{"compound": "Cs3GeTe3", "space_group": "C2/c", "method": "r2SCAN+rVV10", "total magnetic moment per formula unit [μB]": 0.00}
{"compound": "MoCo3", "space_group": "I4/mmm", "method": "r²SCAN", "remark": "another spin order may be lower", "net moment [μB/formula unit]": 2.26}